| compound | space group | case | functional | remark | result |
|---|---|---|---|---|---|
| MgIn3Sn2 | Cmmm | - | r²SCAN | - | bare intraband plasma frequency ħω_p 8.36 eV; smallest eigenvalue of the unscreened plasma frequency tensor 8.06 eV; energy of the lowest-lying plasmon 11.92 eV; plasmonic FOM (−Re ε/Im ε) at 633 nm 1.9; opaque-surface solar absorptance α_sol 13 %; VLT (10 nm film) 13 % |
| SrRuGe3 | P63/mmc | - | r²SCAN | - | Ru–Ge nearest-neighbor distance 2.53 angstrom; Sr–Ge nearest-neighbor distance 3.09 angstrom |
| AgCuFeF6 | C2/c | - | r²SCAN+U | - | vibrational free energy at 50 K 46 meV atom⁻¹; vibrational free energy at 100 K 42 meV atom⁻¹; vibrational free energy at 200 K 27 meV atom⁻¹; vibrational free energy at 298 K 2 meV atom⁻¹; vibrational free energy at 600 K -114 meV atom⁻¹; vibrational free energy at 1000 K -325 meV atom⁻¹ |
| zinc-blende InP | F-43m, #216 | hydrogen-selenium pair (H(i)–Se(P)) | r²SCAN | - | metastable double donor level (2+/1+) above Ev 0.89 eV; metastable donor level (1+/0) above Ev 0.21 eV |
| Nb2Cr2C3 | C2/m, #12 | - | r²SCAN+SOC | - | magnetocrystalline anisotropy energy per unit volume 0.26 MJ/m³; magnetic anisotropy energy (MAE) 0.064 meV per magnetic atom |
| SrAu5Si2 | Immm, #71 | - | r²SCAN | - | absorption cross section per unit volume of a small sphere in water from 400 to 700 nm 22 μm²/μm³; absorption cross section per unit volume of a small sphere in water from 700 to 1350 nm 5.6 μm²/μm³ |
| ZrAuZn4 | P6/mmm, #191 | (0001)-oriented surface, terminated by 2 Zn over Zr | r²SCAN | - | work function 4.64 eV |
| Rb2MnCl5Br | I4mm, #107 | neutral chlorine antisite on the bromine site (Cl(Br)), 36-atom cell, from the pure elements | PET-OMat-S (machine-learned potential) | - | defect formation enthalpy ΔHf -0.49 eV |
| Ga3AlSbAs3 | P3m1, #156 | - | r²SCAN+SOC | - | ΔHf -0.40 eV/atom |
| amorphous Fe67Hf13B10Co10 | - | - | r²SCAN | a learned potential made the glass | harmonic specific heat at 500 K 0.354 kJ/(kg K); harmonic specific heat at 600 K 0.358 kJ/(kg K) |
| wurtzite AlN | P63mc, #186 | silicon-lithium pair (Si(Al)–Li(Al)) | PBE0 | - | donor level (1+/0) above Ev 1.03 eV; acceptor ionization energy (0/1-) 1.72 eV |
| NbPt2 | Immm, #71 | - | WC | doubtful: it includes the strain energy of another functional's geometry | ΔHf -0.73 eV/atom |
| In2TeS | R3m | sheet, 2 layers | HSE06+D3 | - | energy of cleavage 0.19 J/m² |
| Sr8As5S | I-4 | - | r²SCAN+rVV10 | - | bulk modulus 42 GPa |
| Rb2K2BeAsP | R3m, #160 | -2% uniaxial strain along [11-20] | PBEsol | - | minimum optical phonon frequency ω_min at the Γ point (imaginary modes negative) 39.20 cm⁻¹ |
| Fr4MnCl6 | R-3c, #167 | - | r²SCAN+U | - | mass density 4.62 g/cm3; E_compound − E_competing phases 11 meV atom⁻¹ |
| ordered W0.5Mo0.5S2 | Amm2, #38 | hydrogen interstitial (H(i)) | HSE06 | - | donor level (1+/0) above Ev 0.95 eV; donor ionization energy (1+/0) 0.58 eV; acceptor ionization energy (0/1-) 1.31 eV; acceptor level (0/1-) below Ec 0.22 eV |
| Cu4SnPbTe6 | Cm | - | HSEsol+SOC | - | calculated energy gap 0.00 eV |
| Tl4GeS4 | Cc, #9 | - | r²SCAN+rVV10 | - | average Bader volume per Tl atom 29.8 Å^3; average Bader volume per Ge atom 12.4 Å^3; average Bader volume per S atom 28.5 Å^3 |
| Ag2InGaS4 | I-4, #82 | conduction-band electrons | r²SCAN+SOC | - | S (900 K, doping 1e+18 cm⁻³) -413 μV K⁻¹; S (900 K, doping 1e+19 cm⁻³) -224 μV K⁻¹; S (900 K, doping 1e+20 cm⁻³) -83 μV K⁻¹ |
| Cs2LaAgI6 | P-3m1, #164 | - | HSE06 | - | ΔHf -1.55 eV/atom |
| K3NaCu2H6 | P-3m1 | - | r²SCAN | - | me* (∥ ab) 0.91 mₑ; electron effective mass along [001] 1.2 mₑ |
| Chevrel-phase Mo3Te4(10-11) on orthorhombic CdP2(010) | - | - | r²SCAN+rVV10 | - | minimum interfacial distance 2.58 angstrom; dipole potential step across the interface 0.90 eV |
| VRu5Ga4 | P4/mmm | - | r²SCAN | - | imaginary part of the interband dielectric function at 3 eV 19; imaginary part of the interband dielectric function at 5 eV 7.8 |
| BaRh4Sn6 | I-42m, #121 | - | r²SCAN | - | shear modulus 54.0 GPa; elastic modulus (E) 139 GPa; Poisson's coefficient ν 0.28; mass density 8.63 g/cm3; inverse volume compressibility 106 GPa; Ranganathan–Ostoja-Starzewski anisotropy index 0.78 |
| Tl2InCrCl6 | R-3 | - | r²SCAN+U+rVV10 | - | effective mass of electrons 2.80 mₑ |
| Li(110) on BaO-ended BaZrO3(001) (cubic perovskite structure) | - | - | r²SCAN+rVV10 | this method failed a lab check: a work of adhesion's change between two substrates | W_sep 0.77 J/m²; work of adhesion (lesser of the work of separation and twice the metal surface energy) 0.77 J/m²; angle of contact 66 deg |
| orthorhombic SiP2 | Pbam | holes | HSE06+SOC | - | maximum PF/τ at 300 K 8.1 ×10¹⁰ W/(m K² s); maximum PF/τ at 600 K 17 ×10¹⁰ W/(m K² s); maximum PF/τ at 900 K 27 ×10¹⁰ W/(m K² s) |
| Pd3Pt2In2 | C2/m, #12 | - | r²SCAN | - | resistivity–mean free path product along the worst axis 16.6 ×10⁻¹⁶ Ω m² |
| powellite (CaMoO4) | - | substitutional lead on the molybdenum site (Pb(Mo)), 1 in 8 | PBEsol | - | lattice constant a 5.233 angstrom; cell parameter along the c axis 11.29 angstrom; average distance from the impurity site to the 4 nearest atoms 2.076 angstrom; change in average atomic volume 0.983 % |
| CrCoB8 | P2/m, #10 | - | r²SCAN | - | total DOS at the Fermi energy 0.141 per eV per atom |
| Sc3MnGa3 | C2/m | - | r²SCAN | - | manganese site moment 3.55 μB |